DFT results

| Formula | Symmetry | System | Method | Remark | Result |
|---|---|---|---|---|---|
| ZrTi3CrMn3Fe4 | Pm | (11-1) surface | r2SCAN meta-GGA | - | surface energy 2.41 J/m2 |
| cubic LiCu2 intermetallic | Fd-3m | (111) face | r2SCAN meta-GGA | on (111), with the saddle 0.27 eV below the gas | barrier to splitting gaseous H2O in r2SCAN 0.00 eV |
| Pb2US4I | C2/m | - | r²SCAN+rVV10 shifted to the HSE06 gap | - | theoretical onset above band gap 0.38 eV; onset of direct absorption at 10 per μm 2.70 eV; direct absorption at 589 nm 1.9 per μm; efficiency of an ideal solar cell 0.5 μm thick by direct absorption 20.3 % |
| trigonal PtS6Se2Sn3 | P3m1 | uniaxial strain ∥ [11-20]: +1.2% | PET-OMat-S+D3(BJ) (machine-learned potential) | - | lowest optical phonon at the zone centre (negative if imaginary) 17.38 cm⁻¹ |
| tetragonal NbFeIrPt intermetallic | I-4m2 | - | r2SCAN meta-GGA | - | site moments (Nb) -0.24 μB; site moments (Fe) 2.99 μB; site moments (Ir) 0.21 μB; site moments (Pt) 0.07 μB |
| tetragonal Pd2Ni intermetallic | I4/mmm | uniaxial strain ∥ [001]: +1% | BLYP | - | net moment 0.46 μB/atom |
| monoclinic yttrium scandium zirconium phosphide (YScZr2P4) | P2/m | - | r2SCAN meta-GGA | - | bulk modulus 117 GPa |
| Sn5TeSe4 | I4 | - | r²SCAN shifted to the HSE06 gap + spin-orbit coupling | - | theoretical onset above band gap 0.04 eV; onset of direct absorption at 10 per μm 0.78 eV; direct absorption at 589 nm 82 per μm; efficiency of an ideal solar cell 0.5 μm thick by direct absorption 7.8 % |
| monoclinic molybdenum ruthenium platinum silicide (Mo2RuPtSi2) | P2_1/c | 2/2 superlattice | PET-MAD-S 1.6 (machine-learned potential) | - | bulk modulus 227 GPa |
| rhombohedral indium vanadium oxide (In3VO7) | R3m | - | HSE06 hybrid DFT | - | theoretical least direct gap 4.35 eV; theoretical band gap with spin-orbit coupling 4.26 eV |
| triclinic magnesium mercury chloride (MgHg2Cl6) | P-1 | - | r²SCAN+rVV10 | - | energy of formation -1.27 eV/atom |
| Na3Cd2PaS6 | C2/m | - | r2SCAN meta-GGA | - | hole mass (along b) 0.89 m_e; hole mass (at 5° from a) 1.1 m_e; hole mass (at 5° from the normal to the ab plane) 4.9 m_e |
| cubic magnesium orthogermanate | Fd-3m | - | r2SCAN meta-GGA | - | largest acousto-optic figure of merit for longitudinal sound 0.56 10⁻¹⁵ s³/kg; largest Brillouin figure n⁷p²/ρv 2.1 10⁻⁹ m² s/kg; change of the mean refractive index with pressure -1.34 10⁻³ per GPa; largest stress-optic coefficient 2.95 per TPa |
| monoclinic barium strontium calcium telluride (Ba3Sr2CaTe6) | C2/m | holes | HSE06 + spin-orbit coupling | - | highest power factor over relaxation time (300 K) 5.6 ×10¹⁰ W/(m K² s); highest power factor over relaxation time (600 K) 15 ×10¹⁰ W/(m K² s); highest power factor over relaxation time (900 K) 25 ×10¹⁰ W/(m K² s) |
| Sr2Cu4BiSb3 | P-4m2 | - | r2SCAN meta-GGA | - | nearest neighbours (Cu–Sb) 2.55 Å; nearest neighbours (Cu–Bi) 2.75 Å; nearest neighbours (Sr–Cu) 3.41 Å |
| defect chalcopyrite Al2CdTe4 | - | - | PBEsol, with the gap widened to HSE06's | - | electronic permittivity with the gap widened to HSE06's 7.0; static permittivity with the gap widened to HSE06's 9.7 |